When Sr$_2$ZrTiO$_6$ (I4/m) is calculated with MACE-MPA-0 (machine-learned potential), the unit cell volume is 266.3 Å³, the number of atoms in the cell is 20 and the volume per atom is 13.32 Å³.
We ran DFT (PBEsol) on RbYF$_4$ (R-3m) and found that its unit cell volume (hexagonal axes, Z = 3) is 300.5 Å³.
We ran HSE06+D3(BJ) on ZnAsS3 (C2/m) and found that its unit cell volume (Z = 4) is 397.4 Å³.
We ran DFT (PBEsol) on Ba$_4$Ti$_3$SnS$_{12}$ (I4mm) and found that its unit cell volume (40 atoms) is 901.5 Å³.